Computed values

According to r²SCAN+U and HSE06, aeschynite-type YCrWO6 has an elastic constant (C44) of 96.7 GPa, an elastic constant (C55) of 74.6 GPa and an elastic constant (C66) of 115 GPa.